Calculated properties

Crystal, Symmetry, Method, Remark, Result
Sc2InN3, "C2/c, #15", PBEsol, -, frequency of the lowest Γ-point optical mode (negative values denote imaginary frequencies) 132.7 cm^-1; average κL at 300 K 10.36 W m-1 K-1; orientation-averaged phonon thermal conductivity at 300 K for isotopically pure material 10.37 W m-1 K-1
CrMnRhGe, "F-43m, #216", r2SCAN with spin–orbit coupling, -, m_orb(Cr) for M ∥ a -0.006 Bohr magnetons; m_orb(Mn) for M ∥ a 0.012 Bohr magnetons; m_orb(Rh) for M ∥ a 0.018 Bohr magnetons
Rb3YAc2Se6, "C2/m, #12", r2SCAN+rVV10, -, mean net atomic charge of Rb from Bader analysis 0.79 e; mean net atomic charge of Y from Bader analysis 1.99 e; mean net atomic charge of Ac from Bader analysis 2.00 e; mean net atomic charge of Se from Bader analysis -1.39 e
cubic TaC(100) on top of cubic GaSb(100), -, r2SCAN+rVV10 with HSE06 band edges, this method failed a lab check: a barrier's change between two metals on one substrate, Ec − EF at the interface 0.54 eV; EF − Ev at the interface 0.07 eV
Mn3Fe5, "Cmmm, #65", r2SCAN, -, elastic shear modulus 59 GPa; Young's modulus (Y) 151 GPa
Fm-3m Co2MnGe(111) on F-43m BN(110), -, r2SCAN+rVV10, -, shortest interfacial contact distance 1.96 Å; interface dipole -1.06 eV
TiTaO4, Cmmm, r2SCAN+U, -, hydrostatic pressure coefficient of the energy gap -29.9 meV/GPa; computed slope of Eg versus the natural logarithm of volume 6.06 eV; computed hydrostatic deformation potential of the lowest direct gap (dE/d ln V) 6.06 eV; log-log slope of magnetic moment versus volume 0.44; bulk modulus of elasticity 203 GPa
Ti6Se5O, "P-62m, #189", MACE-MPA-0 (machine-learned potential), -, maximum phonon frequency at Γ (simulation cell) 289.3 cm^-1